First-principles data

Q: What does DFT (r2SCAN) give for Na<sub>2</sub>MgSiS<sub>4</sub> (space group Pc)?
A: The cell volume V (16 atoms) is 378.9 Å³.

Q: What does hybrid DFT (HSE06) give for Ag<sub>2</sub>MnGeS<sub>4</sub> (space group I-4)?
A: The unit cell volume (16 atoms) is 359.9 Å³ and the volume per atom is 22.49 Å³.

Task: estimate the DFT (PBEsol) result for CaLa2O4 (space group Fd-3m).
Answer: unit cell volume (Z = 8) 1020 Å³

Q: What does DFT (PBEsol) give for Pb2BiNbO6 (space group C2/m)?
A: The unit cell volume (Z = 2) is 296.7 Å³.

Task: estimate the r2SCAN+rVV10 result for Y<sub>6</sub>SnSb<sub>2</sub>Te<sub>3</sub> (space group C2/m).
Answer: unit cell volume 707.5 Å³ and number of formula units Z 2

Task: estimate the DFT (PBEsol) result for Ba3FeSn2O9 (space group P-3m1).
Answer: conventional cell volume (15 atoms) 200.3 Å³

Task: estimate the DFT (PBEsol) result for ReAlGe (space group P4/nmm).
Answer: volume of the conventional unit cell 85.60 Å³, number of formula units Z 2 and volume per atom 14.27 Å³

Task: estimate the TM result for Ti<sub>2</sub>TaSb (space group P4/mmm).
Answer: cell volume 70.77 Å³ and number of atoms in the cell 4

Task: estimate the DFT (r2SCAN) result for Sb<sub>2</sub>SiO<sub>5</sub> (space group P2<sub>1</sub>/c).
Answer: volume of the conventional unit cell 521.3 Å³ and number of formula units Z 4

Q: What does DFT (r2SCAN) give for zirconium dialuminide (ZrAl<sub>2</sub>) (space group I4<sub>1</sub>/amd)?
A: The volume of the conventional unit cell (Z = 8) is 430.6 Å³.

Task: estimate the DFT (r2SCAN) result for Ir<sub>2</sub>Pt<sub>4</sub>InSn (space group P4/mmm).
Answer: unit cell volume (8 atoms) 127.4 Å³

Task: estimate the PET-MAD-S 1.6 (machine-learned potential) result for GeSi<sub>4</sub> (space group R3m).
Answer: volume of the unit cell (hexagonal axes) 618.9 Å³ and number of formula units Z 6

Q: What does DFT (r2SCAN) give for Ga<sub>2</sub>PAs (space group Cm)?
A: The conventional cell volume is 343.2 Å³, the number of atoms in the cell is 16 and the volume per atom is 21.45 Å³.

Q: What does DFT (r2SCAN) give for ScRuH (space group Pmma)?
A: The volume of the conventional unit cell (6 atoms) is 71.40 Å³ and the volume per atom is 11.90 Å³.

Q: What does SCAN give for SrZrP<sub>2</sub>O<sub>8</sub> (space group P-3m1)?
A: The volume of the conventional unit cell (12 atoms) is 167.8 Å³.

Q: What does DFT (r2SCAN) give for LiScRhSb (space group F-43m)?
A: The conventional cell volume is 262.9 Å³ and the number of atoms in the cell is 16.